Calculated properties

[r²SCAN+U] Cs4KPu3O12 (space group I4/m, #87): size of the K NMR quadrupolar coupling C_Q = 1.05 MHz, highest-frequency K NQR line = 0.524 MHz
[DFT-r2SCAN] LaPdPt (space group Cmcm): size of the Pd NMR quadrupolar coupling C_Q = 249 MHz, highest-frequency Pd NQR line = 67.9 MHz
[DFT-r2SCAN] Mg3InGa2 (space group P4/mmm): size of the Ga NMR quadrupolar coupling C_Q = 13.4 MHz, highest-frequency Ga NQR line = 6.69 MHz
[r²SCAN+rVV10] C24H22Cu2I2N4 (space group P-1): size of the I NMR quadrupolar coupling C_Q = 591 MHz, highest-frequency I NQR line = 177 MHz
[r²SCAN+rVV10] K2OsO2Br4 (space group I4/mmm, #139): size of the O NMR quadrupolar coupling C_Q = 5.86 MHz, highest-frequency O NQR line = 1.76 MHz, V_zz at the Br nucleus = 42.5 ×10²¹ V/m², Br-site field-gradient asymmetry parameter = 0.03, size of the Br NMR quadrupolar coupling C_Q = 317 MHz, highest-frequency Br NQR line = 159 MHz
[DFT-r2SCAN] AmTiSbO6 (space group P312, #149): size of the Sb NMR quadrupolar coupling C_Q = 29.4 MHz, highest-frequency Sb NQR line = 8.83 MHz, V_zz at the O nucleus = 6.27 ×10²¹ V/m², O-site field-gradient asymmetry parameter = 0.54, size of the O NMR quadrupolar coupling C_Q = 3.88 MHz, highest-frequency O NQR line = 1.11 MHz
[DFT-r2SCAN] ScMgIrPd (space group P4mm, #99): size of the Mg NMR quadrupolar coupling C_Q = 0.977 MHz, highest-frequency Mg NQR line = 0.293 MHz, V_zz at the Pd nucleus = -4.62 ×10²¹ V/m², Pd-site field-gradient asymmetry parameter = 0.00, size of the Pd NMR quadrupolar coupling C_Q = 73.8 MHz, highest-frequency Pd NQR line = 22.1 MHz
[DFT-r2SCAN] Ca2Pt6Sb (space group C2/m, #12): size of the Sb NMR quadrupolar coupling C_Q = 146 MHz, highest-frequency Sb NQR line = 43.0 MHz
[DFT-r2SCAN] LaCoCuGe2 (space group I-4m2, #119): size of the Co NMR quadrupolar coupling C_Q = 30.6 MHz, highest-frequency Co NQR line = 6.57 MHz, V_zz at the Cu nucleus = -0.92 ×10²¹ V/m², Cu-site field-gradient asymmetry parameter = 0.00, size of the Cu NMR quadrupolar coupling C_Q = 4.92 MHz, highest-frequency Cu NQR line = 2.46 MHz
[DFT-r2SCAN] SrCa3Co (space group P21/m, #11): size of the Co NMR quadrupolar coupling C_Q = 26.8 MHz, highest-frequency Co NQR line = 5.45 MHz
[DFT-r2SCAN] K3InV2O8 (space group P-3m1, #164): size of the V NMR quadrupolar coupling C_Q = 3.89 MHz, highest-frequency V NQR line = 0.833 MHz
[DFT-r2SCAN] Cs2HfF6 (cesium hexafluorohafnate) (space group P-3m1, #164): size of the Hf NMR quadrupolar coupling C_Q = 769 MHz, highest-frequency Hf NQR line = 165 MHz, V_zz at the F nucleus = 2.66 ×10²¹ V/m², F-site field-gradient asymmetry parameter = 0.24